DFT results

Compound, Space group, Theory, Remark, Result
Na3Au2Bi3, No. 63, r²SCAN, -, magnetic moment 0.00 μB per formula unit
Co3Ni2Cu, No. 156, LDA (VWN), another spin order may be lower, total spin moment per formula unit 5.92 μB
MgHfFe4, No. 216, HISS, -, total magnetic moment per formula unit 10.33 Bohr magnetons
CaAuAs, P63/mmc, r²SCAN, -, net moment per formula unit 0.00 μB